crystal	symmetry	functional	result
bismuth monotelluride	R3m	r2SCAN+rVV10	volume of the conventional unit cell (hexagonal axes) 1035 Å³; number of formula units Z 15
ThCr2Si2-type BaNi2As2	-	r2SCAN	volume of the conventional unit cell 202.1 Å³; number of formula units Z 2
Pr2V2O7	Fd-3m	SCAN	volume of the conventional unit cell (Z = 8) 1060 Å³
Ba-Ga compound BaGa4	I4/mmm	PET-OMAD-S (machine-learned potential)	volume of the conventional unit cell 217.9 Å³; number of atoms in the cell 10